Simulation summary

| Compound | Symmetry | Functional | Volume of the conventional unit cell [Å³] | Number of atoms in the cell | Volume per atom [Å³] |
|---|---|---|---|---|---|
| Ba1 Li4 Na1 | F-43m, cubic | DFT-r2SCAN | 755.0 | 24 | 31.46 |